Calculated properties

| compound | space group | functional | remark | result |
|---|---|---|---|---|
| TaNiSi | Pnma | r2SCAN | - | magnetic moment 0.00 μB/formula unit |
| SrPbBr4 | P-1 | r2SCAN+rVV10 | - | magnetic moment per formula unit 0.00 μB |
| VPt9In2 | P4/mmm | r2SCAN | - | magnetic moment 0.00 μB per formula unit |
| rock-salt YN | Fm-3m | HSE06 | - | total spin moment 0.00 μB/formula unit |
| NbMoF6 | P4/mmm | r2SCAN | other calculations of this phase find no net moment | magnetic moment 1.00 μB per formula unit |
| MgHfAl | P3 | r2SCAN | the magnetic order is undecided | magnetic moment 0.05 μB per formula unit |
| CaThTa2O8 | P2 | r2SCAN | - | total spin moment per formula unit 0.00 μB |
| Cs4Cd2GaVSe8 | C2 | r2SCAN | - | magnetic moment 0.00 μB per formula unit |
| AgFe2SbTe4 | Aem2 | PBEsol | not the ground state | magnetic moment per formula unit 5.54 μB |
| WFeGe | F-43m | r2SCAN+rVV10 | - | total spin moment 0.00 μB per formula unit |
| Gd2VC4 | Ibam | PBE+U | another spin order may be lower | magnetic moment per formula unit 12.91 μB |
| Y2Ge2O7 | P21/c | r2SCAN+rVV10 | - | net moment 0.00 μB/formula unit |
| ZrSn4O10 | P-1 | r2SCAN | - | magnetic moment 0.00 μB per formula unit |
| HoPt2Si2 | P4/nmm | r2SCAN | 4f moments left out | total magnetic moment per formula unit 0.00 μB |
| Mg6MnGa2 | P-62m | LDA | not the ground state | magnetic moment 2.87 μB/formula unit |
| Hf2VN4 | P63/mmc | r2SCAN | the magnetic order is undecided | net magnetic moment 0.88 μB/formula unit |
| high-pressure clinoenstatite (MgSiO3) | - | HSE06 | - | magnetic moment 0.00 μB/formula unit |
| UHgP | P63/mmc | PBE | - | net magnetic moment 2.81 μB/formula unit |
| SrPdH2 | P4/mbm | r2SCAN | - | total spin moment per formula unit 0.00 μB |
| ZrBe2 | P6/mmm | PBEsol | - | net moment per formula unit 0.00 μB |
| YSn2Ge | Cmcm | r2SCAN | - | magnetic moment per formula unit 0.00 μB |
| Y2TiNiSi2 | P-4m2 | vdW-DF-cx | another spin order may be lower | net magnetic moment 0.94 μB per formula unit |
| PrMn2Si2 | I4/mmm | PBEsol+SOC | other calculations of this phase find no net moment | net magnetic moment 5.02 μB per formula unit |
| K3Ti4F18 | R3 | r2SCAN | the magnetic order is undecided | magnetic moment 1.0 μB/formula unit |